Computed values

AgP₃O₈ (C2/m), conduction electrons | HSE06 + SOC | 600 K Seebeck coefficient when doped to 1e+18 carriers per cubic centimeter: -508 μV/K | 600 K Seebeck coefficient when doped to 1e+19 carriers per cubic centimeter: -312 μV/K | 600 K Seebeck coefficient when doped to 1e+20 carriers per cubic centimeter: -135 μV/K
As₂Te₅ (C2/m), holes | r2SCAN + SOC (remark: The undoped crystal's own electrons and holes change the coefficient by 10 μV/K or more up to 10²⁰ per cm³ at 300 K, up to 10²⁰ at 600 K and up to 10²¹ at 900 K, and the second set's often at heavier doping and lower temperature too. Those values, of which some even have their sign reversed, hang on the overlap, and on giving electrons and holes the same relaxation time. r2SCAN can close a real gap. HSE06 gives these bands no gap) | 600 K Seebeck coefficient when doped to 1e+18 carriers per cubic centimeter: -3 μV/K | 600 K Seebeck coefficient when doped to 1e+19 carriers per cubic centimeter: 5 μV/K | 600 K Seebeck coefficient when doped to 1e+20 carriers per cubic centimeter: 62 μV/K | 600 K Seebeck coefficient when doped to 1e+21 carriers per cubic centimeter: 67 μV/K
PtBa₆S₅ (C2/m), holes | r2SCAN + SOC (remark: The holes are so heavy that they may hop rather than move in bands, which the calculation assumes) | 600 K Seebeck coefficient when doped to 1e+18 carriers per cubic centimeter: 792 μV/K | 600 K Seebeck coefficient when doped to 1e+19 carriers per cubic centimeter: 593 μV/K | 600 K Seebeck coefficient when doped to 1e+20 carriers per cubic centimeter: 394 μV/K | 600 K Seebeck coefficient when doped to 1e+21 carriers per cubic centimeter: 194 μV/K
Al(OH)3 (P212121), electrons | r2SCAN + SOC | 600 K Seebeck coefficient when doped to 1e+18 carriers per cubic centimeter: -475 μV/K | 600 K Seebeck coefficient when doped to 1e+19 carriers per cubic centimeter: -280 μV/K | 600 K Seebeck coefficient when doped to 1e+20 carriers per cubic centimeter: -111 μV/K
Bi4MgO8 (P-1), holes | r2SCAN + SOC (remark: The undoped crystal's own electrons and holes change the coefficient by 10 μV/K or more up to 10¹⁹ per cm³ at 900 K, and the second set's often at heavier doping and lower temperature too. Those values hang on the gap, and on giving electrons and holes the same relaxation time. r2SCAN usually makes a gap too narrow. HSE06 gives these bands a gap of 1.68 eV) | 600 K Seebeck coefficient when doped to 1e+18 carriers per cubic centimeter: 737 μV/K | 600 K Seebeck coefficient when doped to 1e+19 carriers per cubic centimeter: 539 μV/K | 600 K Seebeck coefficient when doped to 1e+20 carriers per cubic centimeter: 342 μV/K | 600 K Seebeck coefficient when doped to 1e+21 carriers per cubic centimeter: 155 μV/K
Ti₄Y₂O₁₁ (C2/c), holes | HSE06 + SOC | 600 K Seebeck coefficient when doped to 1e+18 carriers per cubic centimeter: 803 μV/K | 600 K Seebeck coefficient when doped to 1e+19 carriers per cubic centimeter: 605 μV/K | 600 K Seebeck coefficient when doped to 1e+20 carriers per cubic centimeter: 407 μV/K | 600 K Seebeck coefficient when doped to 1e+21 carriers per cubic centimeter: 212 μV/K
SnTeSe₄ (P2/m), holes | HSE06 + SOC | 600 K Seebeck coefficient when doped to 1e+18 carriers per cubic centimeter: 54 μV/K | 600 K Seebeck coefficient when doped to 1e+19 carriers per cubic centimeter: 254 μV/K | 600 K Seebeck coefficient when doped to 1e+20 carriers per cubic centimeter: 281 μV/K | 600 K Seebeck coefficient when doped to 1e+21 carriers per cubic centimeter: 114 μV/K
RbZnH₂Se₂O₆Cl (P2/c), holes | r2SCAN + SOC (remark: The holes are so heavy that they may hop rather than move in bands, which the calculation assumes) | 600 K Seebeck coefficient when doped to 1e+18 carriers per cubic centimeter: 798 μV/K | 600 K Seebeck coefficient when doped to 1e+19 carriers per cubic centimeter: 599 μV/K | 600 K Seebeck coefficient when doped to 1e+20 carriers per cubic centimeter: 401 μV/K | 600 K Seebeck coefficient when doped to 1e+21 carriers per cubic centimeter: 204 μV/K
InZnON (Pmc2₁), conduction electrons | r2SCAN + SOC (remark: The undoped crystal's own electrons and holes change the coefficient by 10 μV/K or more up to 10¹⁸ per cm³ at 600 K and up to 10¹⁹ at 900 K, and the second set's often at heavier doping and lower temperature too. Those values hang on the gap, and on giving electrons and holes the same relaxation time. r2SCAN usually makes a gap too narrow. HSE06 gives these bands a gap of 1.10 eV) | 600 K Seebeck coefficient when doped to 1e+18 carriers per cubic centimeter: -123 μV/K | 600 K Seebeck coefficient when doped to 1e+19 carriers per cubic centimeter: -105 μV/K
SnInCuS₄ thiospinel (Imma), holes | HSE06 + SOC | 600 K Seebeck coefficient when doped to 1e+18 carriers per cubic centimeter: 772 μV/K | 600 K Seebeck coefficient when doped to 1e+19 carriers per cubic centimeter: 574 μV/K | 600 K Seebeck coefficient when doped to 1e+20 carriers per cubic centimeter: 376 μV/K | 600 K Seebeck coefficient when doped to 1e+21 carriers per cubic centimeter: 179 μV/K
SrP₃ (C2/m), holes | HSE06 + SOC | 600 K Seebeck coefficient when doped to 1e+18 carriers per cubic centimeter: 635 μV/K | 600 K Seebeck coefficient when doped to 1e+19 carriers per cubic centimeter: 437 μV/K | 600 K Seebeck coefficient when doped to 1e+20 carriers per cubic centimeter: 240 μV/K | 600 K Seebeck coefficient when doped to 1e+21 carriers per cubic centimeter: 57 μV/K
SbAsSe₃ (P2₁/m), conduction electrons | HSE06 + SOC | 600 K Seebeck coefficient when doped to 1e+18 carriers per cubic centimeter: -413 μV/K | 600 K Seebeck coefficient when doped to 1e+19 carriers per cubic centimeter: -311 μV/K | 600 K Seebeck coefficient when doped to 1e+20 carriers per cubic centimeter: -181 μV/K | 600 K Seebeck coefficient when doped to 1e+21 carriers per cubic centimeter: -92 μV/K
Na₃NpO₆H₂ (Fdd2), conduction electrons | r2SCAN + SOC (remark: The undoped crystal's own electrons and holes change the coefficient by 10 μV/K or more up to 10²⁰ per cm³ at 900 K, and the second set's often at heavier doping and lower temperature too. Those values, of which some even have their sign reversed, hang on the gap, and on giving electrons and holes the same relaxation time. r2SCAN usually makes a gap too narrow. HSE06 gives these bands a gap of 3.14 eV; The electrons are so heavy that they may hop rather than move in bands, which the calculation assumes) | 600 K Seebeck coefficient when doped to 1e+19 carriers per cubic centimeter: -618 μV/K | 600 K Seebeck coefficient when doped to 1e+20 carriers per cubic centimeter: -419 μV/K | 600 K Seebeck coefficient when doped to 1e+21 carriers per cubic centimeter: -214 μV/K
marcasite-type ruthenium ditelluride, conduction electrons | HSE06 + SOC | 600 K Seebeck coefficient when doped to 1e+18 carriers per cubic centimeter: -682 μV/K | 600 K Seebeck coefficient when doped to 1e+19 carriers per cubic centimeter: -487 μV/K | 600 K Seebeck coefficient when doped to 1e+20 carriers per cubic centimeter: -309 μV/K | 600 K Seebeck coefficient when doped to 1e+21 carriers per cubic centimeter: -163 μV/K
GeSeS (P21/c), electrons | r2SCAN + SOC | 600 K Seebeck coefficient when doped to 1e+18 carriers per cubic centimeter: -598 μV/K | 600 K Seebeck coefficient when doped to 1e+19 carriers per cubic centimeter: -401 μV/K | 600 K Seebeck coefficient when doped to 1e+20 carriers per cubic centimeter: -212 μV/K | 600 K Seebeck coefficient when doped to 1e+21 carriers per cubic centimeter: -74 μV/K
WO₈P₂ (C2/m), conduction electrons | HSE06 + SOC | 600 K Seebeck coefficient when doped to 1e+18 carriers per cubic centimeter: -736 μV/K | 600 K Seebeck coefficient when doped to 1e+19 carriers per cubic centimeter: -538 μV/K | 600 K Seebeck coefficient when doped to 1e+20 carriers per cubic centimeter: -341 μV/K | 600 K Seebeck coefficient when doped to 1e+21 carriers per cubic centimeter: -149 μV/K